{"formula": "HfSc2Ru3", "sg": "No. 123", "xc": "AM05", "DOS near EF (about ±0.2 eV) [states/eV per atom]": 0.665}
{"formula": "Sb8Se9S3", "sg": "No. 2", "case": "Se vacancy, 2i Wyckoff site with reduced coordinates (0.02, 0.31, 0.79)", "xc": "DD-RSH-CAM", "remark": "further charges may be stable", "(2+/0) CTL above the VBM [eV]": 0.87, "(2+/0) CTL below the CBM [eV]": 0.57}
{"formula": "MnScIrO6", "sg": "P-31c", "xc": "r²SCAN+U", "net magnetic moment μ [Bohr magnetons per atom]": 0.11}
{"formula": "(10-10) Sc7BCl12 surface", "sg": "No. 146", "case": "Cl termination above Cl, Cl, Sc (out of ScCl), Cl, Sc, Cl, ScCl and ScB and, on the other side, Cl termination above Cl, Cl (out of ScCl), Sc, Cl, Sc, Cl, ScCl and ScB", "xc": "r2SCAN meta-GGA", "average surface energy of the two slab faces [J/m²]": 0.23, "half the trace of the mean surface stress tensor (tensile positive) [N/m]": 0.0}
{"formula": "Ca2MnNi2", "sg": "No. 12", "xc": "PBEsol+SOC", "net magnetic moment μ [Bohr magnetons per atom]": 0.00}
{"formula": "FrCuPuS3", "sg": "No. 63", "xc": "HSE06 hybrid DFT", "calculated min. direct gap [eV]": 1.55}
{"formula": "NdNi2Al3", "sg": "No. 191", "xc": "r2SCAN meta-GGA", "Nd 5d orbital occupancy per atom": 2.4, "EF-referenced center of mass of the occupied Nd 5d partial DOS [eV]": -2.16, "Ni 3d orbital occupancy per atom": 8.9, "EF-referenced center of mass of the occupied Ni 3d partial DOS [eV]": -1.84, "Al 3p orbital occupancy per atom": 2.3, "EF-referenced center of mass of the occupied Al 3p partial DOS [eV]": -3.19}
{"formula": "B substituting for Si at the CoSi2(110)/Si(110) interface", "case": "1.59 × 10¹⁴ atoms per square centimeter", "xc": "HSE06 hybrid DFT", "remark": "another sort of site lies lower; an idealized interface; the same calculation in r2SCAN failed its lab check", "n-SBH shift relative to the undoped interface [eV]": 0.54}
{"formula": "Mg3Pd2Pt2", "sg": "No. 12", "xc": "r2SCAN meta-GGA", "Im ε_inter at ħω = 3 eV": 8.7, "Im ε_inter at ħω = 5 eV": 5.5}
{"formula": "Hf2IrSi2", "sg": "C2/m", "case": "Bi substituting for Si, 1 in 12", "xc": "HSE06 hybrid DFT", "substitution energy E_sub [eV]": 4.07}
{"formula": "amorphous Ga2O3", "case": "Ti on Ga's site, mean over sites", "xc": "HSE06 hybrid DFT", "remark": "this method failed its lab check; a learned potential made the glass; only 1 of 6 sites gave a value", "(0/-) CTL above the VBM [eV]": 4.94, "(0/-) CTL below the CBM [eV]": -1.08}
{"formula": "Mn2AgAl3", "sg": "P4/mmm", "case": "(101) surface, 10.7 Å film", "xc": "MS-B86bl", "net magnetic moment μ [Bohr magnetons per atom]": 1.03}
{"formula": "Li2CuPtO4", "sg": "No. 10", "xc": "r²SCAN shifted to the HSE06 gap", "optical absorption edge at 1 μm⁻¹ (direct transitions only) [eV]": 3.43, "calculated blueshift of the absorption onset from the bandgap [eV]": 0.33, "optical absorption edge at 10 μm⁻¹ (direct transitions only) [eV]": 3.48, "linear absorption coefficient (direct transitions, 589 nm) [per μm]": 0.00, "η_max of an ideal 0.5 μm thick solar cell (direct transitions only) [%]": 1.7}
{"formula": "Sc4P3Se", "sg": "No. 139", "xc": "vdW-DF", "remark": "doubtful: it includes the strain energy of another functional's geometry", "ΔHf [eV per atom]": -1.64}
{"formula": "MnU2N3", "sg": "No. 71", "xc": "r2SCAN meta-GGA", "Vzz at the Mn nucleus [×10²¹ V/m²]": -4.18, "asymmetry parameter η of the Mn EFG tensor": 0.22, "Mn quadrupolar coupling magnitude [MHz]": 33.3, "highest zero-field quadrupole resonance frequency of the Mn nuclei [MHz]": 9.90}
{"formula": "PrRhGe3", "sg": "No. 107", "xc": "r2SCAN meta-GGA", "spectral width of the hyperbolic regime [eV]": 0.00, "average imaginary part of the interband relative permittivity (800–2500 nm)": 29}
{"formula": "amorphous LaAlO3", "case": "interstitial Ag", "xc": "HSE06 hybrid DFT", "remark": "this method failed its lab check; a learned potential made the glass", "site-to-site spread (1σ) of the (+2/+1) transition level above the valence band maximum [eV]": 0.37, "site-to-site spread (1σ) of the (+1/0) transition level above the valence band maximum [eV]": 0.34, "site-to-site spread (1σ) of the (0/-1) transition level above the valence band maximum [eV]": 0.22, "site-to-site spread (1σ) of the (+1/-1) transition level above the valence band maximum [eV]": 0.25}
{"formula": "InGaP2", "sg": "No. 156", "xc": "r2SCAN meta-GGA", "unit-cell edge length a [Å]": 4.001, "c-axis length [Å]": 6.621, "volumetric mass density [g/cc]": 4.460, "average nearest-neighbor distance [Å]": 2.413, "minimum distance between any two atoms [Å]": 2.362}
{"formula": "LaY3Rh3PtSbTe3", "sg": "No. 160", "case": "temperature: 600, bands: hse06, carriers: holes, doping: 19", "xc": "AMSET without the carriers' screening of phonons (r²SCAN's bands fitted to HSE06's, with spin-orbit coupling)", "AMSET thermopower at 600 K for 10¹⁹ cm⁻³ hole doping [μV K⁻¹]": 279, "AMSET power factor S²σ at optimal hole doping at 600 K [μW/(cm K²)]": 34.8, "p-type PF_max (AMSET, best axis, 600 K) [μW/(cm K²)]": 38.2, "AMSET p-type PF_best/PF_worst at 600 K and the optimal doping for the best axis": 1.4, "peak p-type ZT at 600 K with an assumed lattice thermal conductivity": 1.01}
{"formula": "Mg2Er on 4H-SiC(000-1)", "xc": "r2SCAN meta-GGA", "interface energy E_int [J/m²]": 1.03}
{"formula": "YCoAl11", "sg": "No. 12", "xc": "r2SCAN meta-GGA", "C46 [GPa]": -10.0}
{"formula": "Fe2In", "sg": "No. 164", "xc": "r2SCAN meta-GGA", "DOS near EF (about ±0.2 eV) [states/eV per atom]": 0.338, "Fermi-surface average of vF [10⁵ m/s]": 6.542, "degree of spin polarisation around EF [%]": -1.27, "Hill shear modulus [GPa]": 55.01, "Young's modulus (Voigt–Reuss–Hill average) [GPa]": 144.7, "elastic constant C11 [GPa]": 238.4}
{"formula": "ScZnInSn", "sg": "No. 47", "xc": "r2SCAN meta-GGA", "Zn quadrupolar coupling magnitude [MHz]": 7.27, "highest zero-field quadrupole resonance frequency of the Zn nuclei [MHz]": 2.01, "Vzz at the In nucleus [×10²¹ V/m²]": 9.82, "asymmetry parameter η of the In EFG tensor": 0.61, "In quadrupolar coupling magnitude [MHz]": 183, "highest zero-field quadrupole resonance frequency of the In nuclei [MHz]": 29.6}
{"formula": "glassy SiO2-B2O3-ZrO2 (19 mol% B2O3 and 9.5 mol% ZrO2, balance SiO2)", "xc": "r²SCAN with HSE06's shift", "remark": "a learned potential made the glass", "calculated optical gap E_opt from Tauc extrapolation [eV]": 6.662, "RI at 633 nm": 1.499}
{"formula": "Ta3TiW2Pt2", "sg": "I4mm", "xc": "DFT-LDA", "volume [Å³ per atom]": 15.9}
{"formula": "Sc6Ga2C", "sg": "P4/mmm", "xc": "r2SCAN meta-GGA", "local magnetic moment on Ga [Bohr magnetons]": -0.04}
{"formula": "In3Ga5P2As6", "sg": "No. 1", "case": "Be at the Ga position (site 1 of 5), substitution level 1/10", "xc": "DFT (PBEsol)", "substitution energy E_sub [eV]": 0.64}
{"formula": "Cd3Hg2STe4", "sg": "No. 1", "case": "In at the Cd position (next to 4 Te), substitution level 1/9", "xc": "optB86b-vdW", "calculated gap between the highest occupied and lowest unoccupied levels [eV]": 0.000}
{"formula": "Na2Li3CoO4", "sg": "No. 58", "xc": "r²SCAN+U", "ΔHf [eV per atom]": -1.75}
{"formula": "(010) AuTe2Cl surface", "sg": "No. 63", "case": "Cl termination above 2 Te", "xc": "r²SCAN+rVV10", "cleavage energy per unit area [meV/Å^2]": 42.7, "scalar surface stress ½ Tr f (positive if tensile) [N/m]": 0.4}
{"formula": "HgBeSe2", "sg": "Pna21", "xc": "r²SCAN with spin–orbit coupling", "split-off energy Δso [eV]": 0.35, "spin splitting of the valence band [meV]": 0.00, "spin-splitting parameter α of the valence band [eV Å]": 0.06, "spin splitting of the conduction band [meV]": 0.00, "spin-splitting strength α in the conduction band [eV Å]": 0.06}
{"formula": "LaInS2", "sg": "R3m", "xc": "r²SCAN+rVV10", "La 5d orbital occupancy per atom": 1.8, "La 4f orbital occupancy per atom": 0.2, "barycentre of the filled part of the La 4f band referenced to the valence band edge Ev [eV]": -1.86, "In 5s orbital occupancy per atom": 1.8, "barycentre of the filled part of the In 5s band referenced to the valence band edge Ev [eV]": -3.09, "In 5p orbital occupancy per atom": 0.9}